Calculated properties

crystal; symmetry; experiment; functional; remark; heat of formation [eV atom⁻¹]
Hf₂SnSe₄Te₂; P3m1; -; DFT-LDA; doubtful: it includes the strain energy of another functional's geometry; -0.83
Ca2Ni6SiP; R-3m; -; r²SCAN; -; -0.46
C₁₄H₁₅N₃O₄S; P1̄; -; r²SCAN+rVV10; -; -0.18
TaMoRu₄Pt₂; I4/mmm; -; SevenNet-l3i5 (machine-learned potential); -; -0.25
K₅AuO₂Te; P4/mmm; -; r²SCAN+rVV10; -; -1.21
V3MoS6; P6322; -; r²SCAN; -; -1.02
ZnSeF₆; R3̄; -; r²SCAN+rVV10; -; -2.01
YWN₃; P2₁/m; -; r²SCAN; -; -1.19
double perovskite CaFeTi₂O₆; -; -; r²SCAN+U; -; -3.01
potassium hexabromostannate; I4/m; K2SnBr6 (phase not stated): formation enthalpy -1218 kJ/mol (298 K); LAK; -; -1.51
gallium antimonide; -; formation enthalpy -41.8 kJ/mol, or -0.217 eV/atom (298 K); HSEsol; -; -0.23
RbNaCeBr₆; P3̄1c; -; r²SCAN+rVV10; -; -1.82
Mo3GeSi5; Imm2; -; DFT-LDA; doubtful: it includes the strain energy of another functional's geometry; -0.46
Co2Pt; Pnma; -; r²SCAN; -; -0.08
NiCu₄Ge; P4/nmm; -; r²SCAN; -; -0.05
NaY2I2Cl; I4/mmm; -; r²SCAN+rVV10; -; -1.37
HfAl3Si; Cmcm; -; r²SCAN; -; -0.29
Cs₂Sc₂Bi₂S; I4/mmm; -; HSE; doubtful: it includes the strain energy of another functional's geometry; -1.11
HfZrVTe₆; R3; -; MACE-MPA-0 (machine-learned potential); doubtful: it includes the strain energy of another functional's geometry; -0.66
In₂Al₅As₅Bi₂; R3m; -; r²SCAN; -; -0.35
CsCeCr₂O₈; C2/m; -; r²SCAN+U; -; -2.32
Pb₃Zn₂S₅; C2/m; -; PET-OMAD-S (machine-learned potential); -; -0.50
Co3Ga2Ge2; R-3m; -; r²SCAN; -; -0.14
MgPd₃In₃; R3̄m; -; r²SCAN; -; -0.56
Cd2ZnO3; Cc; -; r²SCAN; -; -1.31
Ag₂CdSnTe₄; I4̄2m; -; PET-OMAD-S+D3(BJ) (machine-learned potential); -; -0.04
ZrV₂S₄Se₂; P3̄m1; -; rVV10; -; -1.07
neptunium tribromide; P6₃/m; formation enthalpy -725 kJ/mol (hexagonal, 298 K); N12; -; -1.43
MnCu₅; Cmmm; -; GGA-PBEsol; -; 0.09
Mg₃Pt₃Zn₂; Immm; -; SevenNet-0 (machine-learned potential); -; -0.67
LiPd₂Pb; Fm3̄m; -; r²SCAN; -; -0.43
NaPd₂H; Fd3̄m; -; optB88-vdW; -; -0.21